Computed values

ZnCdTe2 (space group Cm), N substituting for Te (NTe), position 2a, x/a = 0.68, y/b = 0, z/c = 0.53
functional: r2SCAN+rVV10 with HSE06 band edges
transition level above valence band (0/-1): 0.04 eV
transition level below conduction band (0/-1): 1.79 eV

Cs2UO14N4(110) surface (space group P21/c)
functional: r2SCAN+rVV10
surface energy: 0.28 J/m²

vertical W0.75Mo0.25S2/WTeSe heterostructure of monolayers
functional: HSE06 with r2SCAN's spin-orbit shift
calculated lower sheet's gap: 1.493 eV
calculated upper sheet's gap: 2.048 eV

Ce4CIBr4 (space group C2/m)
functional: r2SCAN+U
nearest neighbours (Ce–C): 2.54 Å
nearest neighbours (Ce–Br): 3.01 Å
nearest neighbours (Ce–I): 3.35 Å

DyNiB4 (space group I4/mmm)
functional: r²SCAN
energy of formation: -0.65 eV per atom

AmOI (space group P4/nmm)
functional: r2SCAN+rVV10
spin polarisation of current: 100 %

tenorite (CuO)
functional: HSE06+D3
remark: in its own antiferromagnetic order
net moment: 0.00 μB per atom

PrRh2Sn4 (space group Pnma), (100) surface, slab: large
functional: r²SCAN
adsorption energy of CO by r2SCAN: -1.222 eV

U2RaFr2O7 (space group I4/mmm)
functional: r2SCAN+U
energy above hull: 0.0 meV/atom
density: 8.72 g/cm³

Ga2Ba2O5 (space group Imma)
functional: r²SCAN
energy of formation: -2.46 eV per atom

CaSnC2O6 (space group R-3)
functional: r²SCAN
energy of formation: -1.87 eV per atom

TiBaO3 (space group C2221), Nb substituting for Ti (NbTi), position 4a, x/a = 0.03, y/b = 0, z/c = 0
functional: r2SCAN with HSE06 band edges
remark: further charges may be stable
transition level above valence band (+1/0): 3.47 eV